DFT results

Calculations on NbAu₅ (Cmmm, orthorhombic) with DFT (PBEsol) yield a cell volume of 205.7 Å³ and a number of atoms in the cell of 12. With r²SCAN+rVV10, we obtain for Zn₂AuSbO₆ (P4₂/mmc, tetragonal) a cell volume of 253.6 Å³ and a number of formula units Z of 2. Calculations on FeB-type YNi with DFT (r2SCAN) yield a cell volume (8 atoms) of 160.7 Å³. Calculations on Ba₂Mg₃Al (R3̄m, rhombohedral) with DFT (r2SCAN) yield a cell volume (hexagonal axes, 18 atoms) of 568.9 Å³. With non-SCC DFTB (tight binding), we obtain for α-quartz SiO₂ a cell volume (9 atoms) of 110.7 Å³. Calculations on ordered K₁.₂₅Na₀.₇₅PtAs₂ (Amm2, orthorhombic) with r²SCAN+rVV10 yield a cell volume (40 atoms) of 868.4 Å³. With DFT (LDA), we obtain for antiperovskite Lu3InN (Pm-3m) a cell volume (5 atoms) of 95.26 Å³. With DFT (r2SCAN), we obtain for Cd2ZnS3 (I-4m2) a cell volume (12 atoms) of 280.1 Å³. Calculations on ordered In₀.₃₇₅Ga₀.₆₂₅Sb₀.₆₂₅As₀.₃₇₅ (Pmm2, orthorhombic) with DFT (r2SCAN) yield a cell volume of 460.2 Å³, a number of atoms in the cell of 16 and a volume per atom of 28.76 Å³. Calculations on Y₅ZrRu₆ (Immm, orthorhombic) with DFT (r2SCAN) yield a cell volume of 458.4 Å³, a number of atoms in the cell of 24 and a volume per atom of 19.10 Å³. Calculations on Na₂ThBr₂I₄ (C2/m, monoclinic) with DFT (PBEsol) yield a cell volume of 758.8 Å³ and a number of atoms in the cell of 18. With DFT (PBEsol), we obtain for AgSbS2 (P4122) a cell volume of 333.0 Å³, a number of atoms in the cell of 16 and a volume per atom of 20.81 Å³. Calculations on InGa (R3̄m, rhombohedral) with SevenNet-0 (machine-learned potential) yield a cell volume (hexagonal axes) of 143.9 Å³ and a number of formula units Z of 3. With PET-OMat-S (machine-learned potential), we obtain for PtNiGe (P4/nmm, tetragonal) a cell volume of 83.51 Å³ and a number of atoms in the cell of 6. With PET-MAD-S 1.6+D3(BJ) (machine-learned potential), we obtain for W3MoSe4Te3S (Pm) a cell volume of 265.4 Å³, a number of formula units Z of 1 and a volume per atom of 22.12 Å³. With hybrid DFT (HSE06), we obtain for NiCuAl₂ (R3m, rhombohedral) a cell volume (hexagonal axes, 12 atoms) of 160.3 Å³. Calculations on CdI2-type MgBr₂ with r²SCAN+rVV10 yield a cell volume of 79.35 Å³ and a number of atoms in the cell of 3. With r²SCAN+rVV10, we obtain for HfMo₂Ti₂S₅Se₅ (Cm, monoclinic) a cell volume (Z = 2) of 635.9 Å³ and a volume per atom of 21.20 Å³. Calculations on SrCaY₂Sc₄Ga₂Si₂S₄ (P2₁/m, monoclinic) with DFT (r2SCAN) yield a cell volume of 671.0 Å³ and a number of formula units Z of 2. Calculations on Ca₂ScBiO₆ (Fm3̄m, cubic) with DFT (PBEsol) yield a cell volume of 542.4 Å³ and a number of atoms in the cell of 40. With DFT (PBEsol), we obtain for ordered Mg₀.₂₅Hg₀.₂₅Zn₀.₅Te (P3m1, trigonal) a cell volume (8 atoms) of 246.7 Å³ and a volume per atom of 30.84 Å³. Calculations on In₂GaSb₂As (Imm2, orthorhombic) with MACE-MPA-0 (machine-learned potential) yield a cell volume of 381.7 Å³ and a number of atoms in the cell of 12. With DFT (r2SCAN), we obtain for BiGeS₄ (P1̄, triclinic) a cell volume (Z = 4) of 715.4 Å³. With DFT (PBE), we obtain for rock-salt HfN a cell volume of 92.08 Å³ and a number of formula units Z of 4.